Calculated properties

| compound | space group | case | functional | surface electron affinity χ [eV] |
|---|---|---|---|---|
| AgCdGaTe3 | Cm | (010) surface, 6.7 Å film | DFT (PBEsol) | 4.1 |
| Pd(SeO$_3$)$_2$ | P2$_1$/c | (010) surface plane, outermost layer O, subsurface O, Se, O and Pd, from the bulk band edges | r2SCAN meta-GGA | 7.7 |
| FeNbF$_6$ | P-1 | (01-1) surface plane, outermost layer F, subsurface 2 F, from the bulk band edges | r2SCAN+U | 4.5 |
| SrCa$_2$SnTe$_4$ | P2/m | (111) surface plane, outermost layer SrCa$_2$SnTe$_4$, subsurface SrCa$_2$SnTe$_4$, from the bulk band edges | r2SCAN+rVV10 | 2.6 |
| Ba3TaAs3O | Pnma | (001) surface, ending in Ba3As over 2 As, from the bulk band edges | r2SCAN+rVV10 | 2.1 |
| calcium ferrite-type MgAl2O4 | Pnma | (001) surface, ending in O over O and Mg, from the bulk band edges | HSE06 hybrid DFT | 1.3 |
| AgHg$_2$BS$_4$ | Pmn2$_1$ | (100) surface plane, outermost layer AgBS$_2$, subsurface S, from the bulk band edges | r2SCAN meta-GGA | 5.0 |
| Cu2CoB2O6 | P21/c | (10-2) surface, ending in O over O and Cu2CoBO2, from the bulk band edges | r2SCAN+U | 4.5 |